DFT results

Formula & Symmetry & Functional & Remark & Result \\
\hline
tetragonal Mo$_{2}$MnSi$_{2}$ & P4/mbm, no. 127 & r²SCAN & - & net magnetic moment 0.00 μB/formula unit \\
Sr3Ge7Si5O27 & P1 & HSE06 & - & net moment per formula unit 0.00 μB \\
trigonal Fe$_{6}$SnGe$_{2}$Si$_{3}$ & P3m1, no. 156 & r²SCAN & another spin order may be lower & total spin moment 10.71 μB per formula unit \\
orthorhombic Eu$_{2}$Rh$_{4}$AsP$_{3}$ & Amm2, no. 38 & r²SCAN & another spin order may be lower & net magnetic moment 13.35 μB per formula unit \\
Rb2K2NiH4 & I4/mmm & r2SCAN+rVV10 & - & magnetic moment 0.00 μB per formula unit \\
orthorhombic Cs$_{2}$Zn$_{3}$Se$_{4}$ & Ibam, no. 72 & GGA-PBE & - & total magnetic moment 0.00 μB per formula unit \\
orthorhombic MoFePt$_{2}$ & Pmmm, no. 47 & rSCAN & - & magnetic moment 0.00 μB per formula unit \\
tetragonal MgCdSn$_{2}$As$_{4}$ & I$\bar{4}$, no. 82 & r2SCAN+rVV10 & - & net moment per formula unit 0.00 μB \\